Crystal, Symmetry, Theory, Lowest optical phonon frequency at Γ (imaginary shown as negative) [cm^-1]
CdZn₂S₂Se, C222, DFT (r2SCAN), 27.74
CuGa₃Bi₂Se₂, P4̄m2, DFT (r2SCAN), 29.94